According to DFT-r2SCAN, tetragonal Na2CoH5 in P4/mmm, #123 has an electron eff. mass (ab plane) of 12 m_0 and an electron effective mass along the c axis of 0.27 m_0.
At the DFT-r2SCAN level, rhombohedral Y2PtSe in R-3m, #166 shows a λ at the reflectance dip of 470 nm and a minimum reflectance of the dip of 20 %.
According to DFT-HSE06, chalcopyrite ZnSiAs2 (ε_[001] = +1.2%, uniaxial) has a theoretical min. direct gap of 1.939 eV, a hole effective mass (harmonic mean over directions) of 0.250 m_0, a strain energy per atom of 0.757 meV atom⁻¹ and a tension-positive uniaxial stress of 1.018 GPa. In the lab, unstrained ZnSiAs2 (I-42d) shows a smallest direct gap of 2.12 eV (300 K, reflectance spectra).
At the r2SCAN+rVV10 level, monoclinic Ba3SrPt in C2/m, #12 shows a bulk modulus B0 of 12 GPa.